Simulation summary

| Compound | Method | Interfacial work of separation [J/m2] | Minimum interfacial distance [angstrom] | Interface dipole (ID) [eV] |
|---|---|---|---|---|
| cubic PbSe(110) on zircon-type ZrSiO4(100) | r2SCAN+rVV10 | 0.90 | 2.34 | -0.56 |